When Al3As2P (space group P3m1, no. 156) is calculated with PET-OMat-S+D3(BJ) (machine-learned potential), the shear modulus (Hill average) is 41.43 GPa, the Young's modulus (Hill average) is 105.5 GPa, the elastic constant C11 is 141.1 GPa, the elastic constant C12 is 49.81 GPa, the elastic constant C13 is 40.90 GPa and the elastic constant C33 is 152.0 GPa.